DFT results

K2 Li1 O4 V1 in C2/m by r2SCAN → cell volume (32 atoms) 480.6 Å³